Simulation summary

With r2SCAN with HSE06 band edges, we obtain for Pt3Zn on Ge(111) (remark: this method failed its lab check) an Ec − EF at the interface of 0.76 eV and an EF − Ev at the interface of -0.10 eV.

With r2SCAN+rVV10, we obtain for Na₃YBi₂Te₆ [C2/m, No. 12] an E above hull of 5 meV per atom, an atomization energy per atom of 3.27 eV atom⁻¹, a calculated density of 5.81 g/cm3 and an E_form (SOC) of -0.902 eV atom⁻¹.